First-principles data

Compound & Symmetry & Method & Remark & Result \\
\hline
LiBeSb & P63mc & HSE06 + SOC & - & ratio of a-axis electrical conductivity to relaxation time at 600 K without doping 0.00015 ×10¹⁸ per Ω m s; ratio of a-axis electrical conductivity to relaxation time at 900 K without doping 0.011 ×10¹⁸ per Ω m s; conductivity-to-relaxation-time ratio (undoped, c direction, 600 K) 0.00013 ×10¹⁸ per Ω m s; conductivity-to-relaxation-time ratio (undoped, c direction, 900 K) 0.0088 ×10¹⁸ per Ω m s \\
N2 Sr1 Zn2 & P-3m1 & r2SCAN + SOC & The undoped crystal's own electrons and holes change the coefficient by 10 μV/K or more up to 10¹⁸ per cm³ at 900 K, and the second set's often at heavier doping and lower temperature too. Those values hang on the gap, and on giving electrons and holes the same relaxation time. r2SCAN usually makes a gap too narrow. HSE06 gives these bands a gap of 1.65 eV & ratio of a-axis electrical conductivity to relaxation time at 600 K without doping 0.00059 ×10¹⁸ per Ω m s; ratio of a-axis electrical conductivity to relaxation time at 900 K without doping 0.022 ×10¹⁸ per Ω m s; conductivity-to-relaxation-time ratio (undoped, c direction, 600 K) 0.00049 ×10¹⁸ per Ω m s; conductivity-to-relaxation-time ratio (undoped, c direction, 900 K) 0.019 ×10¹⁸ per Ω m s \\
Hg1 Te2 Zn1 & Pmn2₁ & r2SCAN + SOC & The undoped crystal's own electrons and holes change the coefficient by 10 μV/K or more up to 10¹⁸ per cm³ at 600 K and up to 10¹⁹ at 900 K, and the second set's often at heavier doping and lower temperature too. Those values, of which some even have their sign reversed, hang on the gap, and on giving electrons and holes the same relaxation time. r2SCAN usually makes a gap too narrow. HSE06 gives these bands a gap of 0.69 eV & ratio of a-axis electrical conductivity to relaxation time at 600 K without doping 0.12 ×10¹⁸ per Ω m s; ratio of a-axis electrical conductivity to relaxation time at 900 K without doping 0.55 ×10¹⁸ per Ω m s; intrinsic σ/τ along b at 900 K 0.51 ×10¹⁸ per Ω m s \\
B1 Bi1 S4 Sn1 & P2₁ & HSE06 + SOC & - & electrical conductivity per relaxation time σ/τ of the undoped material in its most conductive direction at 900 K 0.00017 ×10¹⁸ per Ω m s; electrical conductivity divided by relaxation time (undoped, second-best conducting axis, 900 K) 0.00014 ×10¹⁸ per Ω m s; smallest principal value of intrinsic σ/τ at 900 K 4.4e-05 ×10¹⁸ per Ω m s \\
K2PtTe2 & Immm & r2SCAN + SOC & The undoped crystal's own electrons and holes change the coefficient by 10 μV/K or more up to 10¹⁹ per cm³ at 900 K, and the second set's often at heavier doping and lower temperature too. Those values, of which some even have their sign reversed, hang on the gap, and on giving electrons and holes the same relaxation time. r2SCAN usually makes a gap too narrow. HSE06 gives these bands a gap of 1.39 eV & 600 K conductivity-to-relaxation-time ratio (undoped) 0.0017 ×10¹⁸ per Ω m s; 900 K conductivity-to-relaxation-time ratio (undoped) 0.074 ×10¹⁸ per Ω m s \\
Ag2 Ge1 O3 & Cmc2₁ & r2SCAN + SOC & The undoped crystal's own electrons and holes change the coefficient by 10 μV/K or more up to 10¹⁸ per cm³ at 300 K, up to 10²⁰ at 600 K and up to 10²⁰ at 900 K, and the second set's often at heavier doping and lower temperature too. Those values, of which some even have their sign reversed, hang on the gap, and on giving electrons and holes the same relaxation time. r2SCAN usually makes a gap too narrow. HSE06 gives these bands a gap of 1.18 eV & conductivity-to-relaxation-time ratio (undoped, c direction, 300 K) 0.026 ×10¹⁸ per Ω m s; conductivity-to-relaxation-time ratio (undoped, c direction, 600 K) 0.69 ×10¹⁸ per Ω m s; conductivity-to-relaxation-time ratio (undoped, c direction, 900 K) 2.5 ×10¹⁸ per Ω m s \\
Sc2 Sn1 Te4 & C2/m & HSE06 + SOC & - & smallest principal value of intrinsic σ/τ at 300 K 0.0058 ×10¹⁸ per Ω m s; smallest principal value of intrinsic σ/τ at 600 K 0.23 ×10¹⁸ per Ω m s; smallest principal value of intrinsic σ/τ at 900 K 1.1 ×10¹⁸ per Ω m s \\
As4 Be1 Cd1 Sn2 & I-42m & r2SCAN + SOC & The undoped crystal's own electrons and holes change the coefficient by 10 μV/K or more up to 10¹⁹ per cm³ at 600 K and up to 10²⁰ at 900 K, and the second set's often at heavier doping and lower temperature too. Those values, of which some even have their sign reversed, hang on the gap, and on giving electrons and holes the same relaxation time. r2SCAN usually makes a gap too narrow. HSE06 gives these bands a gap of 0.60 eV & ratio of a-axis electrical conductivity to relaxation time at 300 K without doping 0.0099 ×10¹⁸ per Ω m s; ratio of a-axis electrical conductivity to relaxation time at 600 K without doping 0.37 ×10¹⁸ per Ω m s; ratio of a-axis electrical conductivity to relaxation time at 900 K without doping 1.7 ×10¹⁸ per Ω m s; conductivity-to-relaxation-time ratio (undoped, c direction, 300 K) 0.0083 ×10¹⁸ per Ω m s; conductivity-to-relaxation-time ratio (undoped, c direction, 600 K) 0.32 ×10¹⁸ per Ω m s; conductivity-to-relaxation-time ratio (undoped, c direction, 900 K) 1.4 ×10¹⁸ per Ω m s \\
Pb1 S4 Tl2 Zr1 & C2/c & HSE06 + SOC & - & electrical conductivity per relaxation time σ/τ of the undoped material in its most conductive direction at 600 K 3.1e-05 ×10¹⁸ per Ω m s; electrical conductivity per relaxation time σ/τ of the undoped material in its most conductive direction at 900 K 0.0027 ×10¹⁸ per Ω m s; electrical conductivity divided by relaxation time (undoped, second-best conducting axis, 600 K) 2.1e-05 ×10¹⁸ per Ω m s; electrical conductivity divided by relaxation time (undoped, second-best conducting axis, 900 K) 0.0018 ×10¹⁸ per Ω m s; smallest principal value of intrinsic σ/τ at 600 K 1.9e-05 ×10¹⁸ per Ω m s; smallest principal value of intrinsic σ/τ at 900 K 0.0017 ×10¹⁸ per Ω m s \\
H3 Mg1 Ni2 & Cmce & r2SCAN + SOC & The undoped crystal's own electrons and holes change the coefficient by 10 μV/K or more up to 10²⁰ per cm³ at 300 K, up to 10²¹ at 600 K and up to 10²¹ at 900 K, and the second set's often at heavier doping and lower temperature too. Those values hang on the overlap, and on giving electrons and holes the same relaxation time. r2SCAN can close a real gap & ratio of a-axis electrical conductivity to relaxation time at 300 K without doping 410 ×10¹⁸ per Ω m s; ratio of a-axis electrical conductivity to relaxation time at 600 K without doping 410 ×10¹⁸ per Ω m s; ratio of a-axis electrical conductivity to relaxation time at 900 K without doping 410 ×10¹⁸ per Ω m s; intrinsic σ/τ along b at 300 K 230 ×10¹⁸ per Ω m s; intrinsic σ/τ along b at 600 K 220 ×10¹⁸ per Ω m s; intrinsic σ/τ along b at 900 K 200 ×10¹⁸ per Ω m s \\
Ba3ScTe5 & P63/mcm & HSE06 + SOC & - & ratio of a-axis electrical conductivity to relaxation time at 300 K without doping 0.21 ×10¹⁸ per Ω m s; ratio of a-axis electrical conductivity to relaxation time at 600 K without doping 0.29 ×10¹⁸ per Ω m s; ratio of a-axis electrical conductivity to relaxation time at 900 K without doping 0.33 ×10¹⁸ per Ω m s; conductivity-to-relaxation-time ratio (undoped, c direction, 300 K) 460 ×10¹⁸ per Ω m s; conductivity-to-relaxation-time ratio (undoped, c direction, 600 K) 460 ×10¹⁸ per Ω m s; conductivity-to-relaxation-time ratio (undoped, c direction, 900 K) 450 ×10¹⁸ per Ω m s \\
HoAgSn & P63mc & r2SCAN + SOC & The undoped crystal's own electrons and holes change the coefficient by 10 μV/K or more up to 10²⁰ per cm³ at 300 K, up to 10²⁰ at 600 K and up to 10²¹ at 900 K, and the second set's often at heavier doping and lower temperature too. Those values, of which some even have their sign reversed, hang on the overlap, and on giving electrons and holes the same relaxation time. r2SCAN can close a real gap. In the DFT code and without spin-orbit coupling, HSE06 gives these bands no gap & 300 K conductivity-to-relaxation-time ratio (undoped) 77 ×10¹⁸ per Ω m s; 600 K conductivity-to-relaxation-time ratio (undoped) 77 ×10¹⁸ per Ω m s; 900 K conductivity-to-relaxation-time ratio (undoped) 78 ×10¹⁸ per Ω m s \\